At the r²SCAN level, Ni4Rh2Pt3 [C2/m] shows a closest Ni–Pt contact distance of 2.57 Å and a closest Ni–Rh contact distance of 2.62 Å.
At the r2SCAN+U level, MgMnCm2O6 [P21/c] shows a closest Mn–O contact distance of 1.90 Å, a closest Mg–O contact distance of 2.05 Å and a Cm–O nearest-neighbor distance of 2.33 Å.
At the r2SCAN+rVV10 level, Tl2In3Br5 [C2/m] shows a closest In–Br contact distance of 3.27 Å and a closest Tl–Br contact distance of 3.30 Å.
At the r²SCAN level, LiGeSbSe3 [P3m1] shows a closest Ge–Se contact distance of 2.69 Å, a closest Li–Se contact distance of 2.76 Å and a closest Sb–Se contact distance of 2.85 Å.